* SrIrP (space group P2_13): GGA-PBE cell volume V 259.1 Å³, number of atoms in the cell 12, volume per atom 21.59 Å³
* MnCo6As4 (space group P-6m2): r²SCAN cell volume V (11 atoms) 139.0 Å³, volume per atom 12.64 Å³